We ran DFT-r2SCAN on Ag3 F8 Te1 in C222, orthorhombic and found that its D(EF) with spin-orbit interaction is 0.44 per eV per atom. We ran DFT-r2SCAN on Ag1 Pt3 Sb4 Sr2 in P-4m2, tetragonal and found that its D(EF) with spin-orbit interaction is 0.32 per eV per atom.